r2SCAN+U predicts that BiCo3O8 (space group P21) has a unit-cell volume of 559.2 Å³ and a number of formula units Z of 4.
MACE-MPA-0 (machine-learned potential) predicts that InAlSe3 (space group R32, rhombohedral) has a unit-cell volume (hexagonal axes, Z = 6) of 709.5 Å³.
LDA predicts that In4TeSeS2 (space group P3m1) has a unit-cell volume of 220.7 Å³ and a number of formula units Z of 1.
rMS-RPBEl predicts that SrMg5Sb4 (space group P-3m1, trigonal) has a unit-cell volume (10 atoms) of 290.7 Å³.